r²SCAN run on ordered Cd0.5Zn0.5Se0.25Te0.75 (space group R3m) finished: lowest Γ-point phonon frequency excluding acoustic modes (imaginary reported as negative) = 24.68 cm^-1